Calculated properties

At the HSE level, the silver cadmium tungsten oxide AgCd2WO6 in C2/m shows a sizes of the largest moments within atomic spheres (Ag) of 0.49 μB and a sizes of the largest moments within atomic spheres (O) of 0.10 μB.

At the HSE level, the lithium cobalt fluoride LiCo5F12 in Cmmm shows a sizes of the largest moments within atomic spheres (Co) of 2.94 μB and a sizes of the largest moments within atomic spheres (F) of 0.13 μB.